Crystal; Symmetry; Case; Method; Theoretical minimum vertical band gap [eV]
C7H5NO5; P-1; +1.5% biaxial strain in the (001) plane, other dimensions held; N12; 2.591
ZrSn3Se8; P-3m1, No. 164; -; HSE06+D3(BJ); 0.895